Computed values

Within DFT (PBEsol), AsInO₃ (Pna2₁) is found to have a cell volume of 255.1 Å³ and a number of atoms in the cell of 20.

Y₂CN₂O₂ (P3̄m1) was studied in r2SCAN meta-GGA, where its cell volume (Z = 1) equals 97.42 Å³.

Within r2SCAN meta-GGA, IrTaO₄ (P2/c) is found to have a cell volume (12 atoms) of 133.8 Å³.

Within PET-OMat-S (machine-learned potential), BaIr₂Ni (R3m) is found to have a cell volume (hexagonal axes) of 275.5 Å³ and a number of formula units Z of 3.

GeSe₂ (Fdd2) was studied in r2SCAN meta-GGA, where its cell volume equals 2198 Å³ and its number of atoms in the cell equals 72.

Within DFT (PBEsol), KLi₂AcBi₂ (P3̄m1) is found to have a cell volume of 185.5 Å³ and a number of formula units Z of 1.

Within r2SCAN meta-GGA, LaIrGe (P213) is found to have a cell volume of 275.6 Å³ and a number of formula units Z of 4.

Nb₆W₅Pd (P4/mmm) was studied in r2SCAN meta-GGA, where its cell volume (12 atoms) equals 201.7 Å³ and its volume per atom equals 16.81 Å³.

Mn₃Al₃SiGe₂ (Fmm2) was studied in TM, where its cell volume (36 atoms) equals 446.4 Å³.

defect chalcopyrite HgGa₂Te₄ was studied in DFT (PBEsol), where its cell volume equals 438.6 Å³ and its number of atoms in the cell equals 14.

Ca₂LaNbO₆ (R3) was studied in CHGNet 0.3.0 (machine-learned potential), where its cell volume (hexagonal axes, 30 atoms) equals 445.5 Å³.

Within HSE06+D3, beta-InSe (P6₃/mmc) is found to have a cell volume (8 atoms) of 226.3 Å³.

Within r2SCAN meta-GGA, Tl₂UTe₂O₈ (P1̄) is found to have a cell volume of 487.5 Å³ and a number of formula units Z of 2.

Within DFT (PBEsol), In₂SnGeGa₂S₆ (Amm2) is found to have a cell volume (24 atoms) of 488.9 Å³.

Within BLYP, C15 ZrCr2 (Fd-3m) is found to have a cell volume of 374.6 Å³, a number of atoms in the cell of 24 and a volume per atom of 15.61 Å³.

Within PET-MAD-S 1.6 (machine-learned potential), CuPt-ordered GaAlAs₂ is found to have a cell volume (hexagonal axes) of 274.4 Å³ and a number of atoms in the cell of 12.

Sc3Sn (Pm-3m) was studied in WC, where its cell volume (Z = 1) equals 88.54 Å³.

Cu₄SnP₁₀ (R3m) was studied in DFT (PBEsol), where its cell volume (hexagonal axes, Z = 3) equals 791.0 Å³.

Within DFT (PBE), DyNiGe2 (Immm) is found to have a cell volume (32 atoms) of 569.6 Å³.

Within r2SCAN+U, CsVF₃ (P6₃mc) is found to have a cell volume of 1004 Å³ and a number of atoms in the cell of 60.

Within r2SCAN meta-GGA, NaLi₃CrO₅ (P1̄) is found to have a cell volume of 187.8 Å³, a number of formula units Z of 2 and a volume per atom of 9.390 Å³.

Sr2ZnSi2O7 (P-421m) was studied in r2SCAN meta-GGA, where its cell volume equals 331.0 Å³ and its number of formula units Z equals 2.

Within r2SCAN meta-GGA, CsPt5Ga8 (P4/mbm) is found to have a cell volume of 573.4 Å³ and a number of formula units Z of 2.

Within DFT (PBEsol), CdHgS₂ (P3m1) is found to have a cell volume of 302.3 Å³, a number of formula units Z of 3 and a volume per atom of 25.19 Å³.